At the r2SCAN+U+rVV10 level, Cl12CrMn2Rb6 in No. 139 shows a magnetic moment of 0.7 μB per atom.
At the r2SCAN+rVV10 level, Na2Se6SnU2 in No. 12 shows a magnetic moment of 0.4 μB per atom.